DFT results

a model fitted to full electron-phonon transport (PBEsol, on bands fitted to HSE06's, with spin-orbit coupling) run on Cd2ZnS3 [Imm2] finished: optimised power factor S²σ for hole doping (directional mean, model calibrated on full matrix elements) = 9.6 μW/(cm K²)